Simulation summary

Task: estimate the DFT (LDA) result for α-O [C2/m, No. 12] (at p = 4.5 GPa).
Answer: net magnetic moment μ 1.00 μB per atom

Q: What does SevenNet-0 (machine-learned potential) give for Ba6BiSb2Br3 [C2/m, No. 12]?
A: The transverse sound velocity v_t of the polycrystalline aggregate is 1.796 km/s and the θ_D from elastic constants is 172.4 K.

Task: estimate the DFT-r2SCAN result for Sr3MgGe2 [Ibam, No. 72] (600 K).
Answer: 50% thermal conductivity accumulation frequency at 100 nm grain size 42 1/cm and 90% thermal conductivity accumulation frequency at 100 nm grain size 129 1/cm

Task: estimate the r²SCAN+rVV10 result for HfN [P63/mmc, No. 194].
Answer: net magnetic moment μ 0.00 μB per atom

Task: estimate the DFT-r2SCAN result for Cd2HgZnSe3S [Pmm2].
Answer: lowest zone-center optical phonon frequency (negative if imaginary) 22.91 1/cm

Q: What does r²SCAN+rVV10 give for KY2PaO6 [P-3m1, No. 164]?
A: The net magnetic moment μ is 0.00 μB per atom.

Task: estimate the DFT-r2SCAN result for LaNi4Sn6 [Fmm2].
Answer: cell volume per atom 19.9 Å³/atom

Q: What does DFT-PBEsol give for Nb6IrCo [I4/mmm, No. 139] (lattice fixed to that of V6IrCo)?
A: The density of electronic states g(E) within roughly 0.2 eV on either side of the Fermi level is 0.767 states/eV per atom.

Q: What does DFT-r2SCAN give for AlSb2O6 [P321, No. 150]?
A: The aluminum 3p occupation number per atom is 0.6, the centre of gravity of the occupied Al 3p states with respect to the Fermi energy is -6.40 eV, the antimony 5s occupation number per atom is 1.0, the centre of gravity of the occupied Sb 5s states with respect to the Fermi energy is -9.24 eV, the antimony 5p occupation number per atom is 1.2 and the centre of gravity of the occupied Sb 5p states with respect to the Fermi energy is -7.20 eV.

Q: What does DFT-r2SCAN give for chalcopyrite ZnSiAs2?
A: The V_zz(Zn) is 1.14 ×10²¹ V/m², the η of the EFG at Zn is 0.00, the Zn quadrupolar coupling constant C_Q (absolute value) is 3.36 MHz, the highest nuclear quadrupole resonance frequency of zinc is 1.01 MHz, the V_zz(Si) is 0.013 ×10²¹ V/m² and the η of the EFG at Si is 0.00.

Task: estimate the r²SCAN+rVV10 result for a (001)-oriented surface of Pb3SI3Br [P21/m, No. 11] (top layer I, then Br, from the bulk band edges).
Answer: surface ionization energy 5.99 eV

Task: estimate the DFT-r2SCAN result for Mg2PdBi [P4/mmm, No. 123].
Answer: Mg–Pd nearest-neighbor distance 2.76 angstrom and closest Bi–Bi contact distance 3.29 angstrom

Task: estimate the DFT-r2SCAN result for TaCu2Zn [P4/mmm, No. 123].
Answer: spectral width of the hyperbolic regime 0.00 eV and mean interband ε″ (800–2500 nm) 27

Q: What does DFT-r2SCAN give for CoIn6Sn2 [P-62m, No. 189]?
A: The unscreened plasma frequency is 3.98 eV, the root-mean-square Fermi velocity is 6.32 ×10⁵ m/s, the resistivity–mean free path product (ρλ) is 21.7 ×10⁻¹⁶ Ω m², the ħω_p,min is 3.65 eV, the maximum plasma frequency is 4.57 eV and the product of resistivity and electron mean free path along the most favourable axis is 17.8 ×10⁻¹⁶ Ω m².

Q: What does DFT-r2SCAN give for Cu2SeF [C2/m, No. 12]?
A: The copper 3d occupation number per atom is 9.6, the centre of gravity of the occupied Cu 3d states with respect to the Fermi energy is -2.04 eV, the selenium 4p occupation number per atom is 4.7, the centre of gravity of the occupied Se 4p states with respect to the Fermi energy is -3.94 eV, the fluorine 2p occupation number per atom is 5.7 and the centre of gravity of the occupied F 2p states with respect to the Fermi energy is -5.11 eV.

Q: What does r²SCAN+U give for a (001)-oriented surface of scheelite-type YCrO4 (top layer 2 O, then YCr)?
A: The occupied surface-state energy relative to the VBM is 0.29 eV and the isotropic surface stress f (tensile positive) is 1.6 N/m.

Task: estimate the DFT-HSE06 result for TiOsIrIn [F-43m, No. 216] (remark: doubtful: it includes the strain energy of another functional's geometry).
Answer: E_f -0.59 eV atom⁻¹

Q: What does DFT-r2SCAN give for Y3MnGaS7 [P63, No. 173] (600 K)?
A: The third-order force as a percentage of the second-order force for classical thermal displacements is 25, the percentage contribution of four-phonon processes to the scattering of heat-carrying phonons is 9 and the off-diagonal contribution to lattice thermal conductivity in percent is 31.

Q: What does DFT-r2SCAN give for Ti6IrIn [Pm-3]?
A: The slope of ln(magnetic moment) vs. ln(volume) is 4.81 and the B is 137 GPa.

Q: What does DFT-PBEsol give for a (11-20)-oriented surface of VMoC [P3m1, No. 156] (7.4-Å-thick slab)?
A: The density of electronic states g(E) within roughly 0.2 eV on either side of the Fermi level is 0.926 states/eV per atom.

Task: estimate the r²SCAN+rVV10 result for Pb2Fe2OS2F2 [I4/mmm, No. 139] (at p = 4 GPa).
Answer: density of electronic states g(E) within roughly 0.2 eV on either side of the Fermi level 0.226 states/eV per atom, spin polarization P close to the Fermi level -99.17 % and highest spin moment of any atom 3.518 μB

Q: What does r²SCAN with HSE06 band edges give for Cl on O's site in Li7TaO6 [R3] (site 9b at 0.06 0.35 0.93) (remark: further charges may be stable)?
A: The number of unpaired electrons (q = +1) is 0.00 and the number of unpaired electrons (q = 0) is 1.

Q: What does DFT-HSE06 give for InGaP2 [F-43m, No. 216]?
A: The net magnetic moment μ is 0.00 μB per atom.

Task: estimate the DFT-r2SCAN result for Ca2LaTaN4 [Pmn21, No. 31].
Answer: energy above hull (E_hull) 0.0 meV per atom, cohesive energy 5.90 eV atom⁻¹, mass per unit volume 5.38 g/cm3 and energy of formation including the spin-orbit interaction -1.493 eV atom⁻¹